Calculated properties

Crystal & Symmetry & Theory & ΔE$_f$ [eV/atom] \\
\hline
Mg2SiSe4 & Pnma & r²SCAN+rVV10 & -1.08 \\